r2SCAN+rVV10 predicts that TiSeF8 in Pna21 has a volume of the unit cell (40 atoms) of 563.6 Å³ and a volume per atom of 14.09 Å³. DFT-PBEsol gives HfZrW2Ge2 in I4mm a volume of the unit cell (12 atoms) of 207.5 Å³ and a volume per atom of 17.29 Å³. DFT-r2SCAN predicts that ZrFeCo in Imma has a volume of the unit cell of 173.2 Å³, a number of atoms in the cell of 12 and a volume per atom of 14.43 Å³. DFT (LDA) predicts that B2 MgTl has a volume of the unit cell (2 atoms) of 45.03 Å³ and a volume per atom of 22.51 Å³. DFT-r2SCAN gives Zr4Si2CN in P-3m1 a volume of the unit cell (8 atoms) of 126.8 Å³. DFT-PBEsol predicts that Ta5Mn4Ir in P4/mmm has a volume of the unit cell (10 atoms) of 142.6 Å³ and a volume per atom of 14.26 Å³. optB88-vdW gives Cu4Si in I4/m a volume of the unit cell (Z = 2) of 121.1 Å³. DFT-r2SCAN predicts that In in Cmce has a volume of the unit cell of 231.0 Å³ and a number of atoms in the cell of 8.